compound, symmetry, method, result
La2TaRu3, "R-3m, #166", r2SCAN+rVV10, "conventional cell volume (hexagonal axes, 18 atoms) 356.2 Å³; volume per atom 19.79 Å³"
TaNbPt4, "P-3m1, #164", DFT-HSE06, volume of the conventional unit cell 195.9 Å³; number of formula units Z 2
MnFe2Ga3, P4/mmm, DFT-r2SCAN, unit cell volume (Z = 1) 79.50 Å³
α-cristobalite GeO2, P41212, PET-OMat-S (machine-learned potential), cell volume 188.9 Å³; number of formula units Z 4
EuSrTi2O6, "P4/mmm, #123", DFT-PBEsol, volume of the conventional unit cell (Z = 1) 117.5 Å³; volume per atom 11.75 Å³
IrNi2Ge4, "R-3m, #166", r2SCAN+rVV10, unit cell volume (hexagonal axes) 314.2 Å³; number of atoms in the cell 21
zirconium digermanide, "Fddd, #70", HSEsol+SOC, unit cell volume (Z = 8) 419.3 Å³
MoNi4P, "Cmcm, #63", DFT-r2SCAN, unit cell volume (Z = 4) 271.9 Å³; volume per atom 11.33 Å³
GdBi2O4F, "P4/mmm, #123", DFT-r2SCAN, conventional cell volume 125.8 Å³; number of atoms in the cell 8
Ag2Bi2O2SSe, P4mm, HSE06+D3, volume of the unit cell (8 atoms) 144.0 Å³
FeB-type titanium monosilicide, -, DFT-r2SCAN, unit cell volume 117.9 Å³; number of atoms in the cell 8
InBi3, "Im-3m, #229", r2SCAN+rVV10, cell volume (Z = 2) 256.3 Å³
Ga2Al3AsSb4, "Cm, #8", PET-OMat-S+D3(BJ) (machine-learned potential), unit cell volume 554.4 Å³; number of formula units Z 2
BaCdCu, "P-6m2, #187", r2SCAN+D3(BJ)-ATM, unit cell volume 86.44 Å³; number of atoms in the cell 3; volume per atom 28.81 Å³
Ca5LaAu6, "Cmmm, #65", DFT-r2SCAN, unit-cell volume 577.0 Å³; number of formula units Z 2
TaAgNi2, "I4/mmm, #139", MACE-MPA-0 (machine-learned potential), unit cell volume 113.8 Å³; number of atoms in the cell 8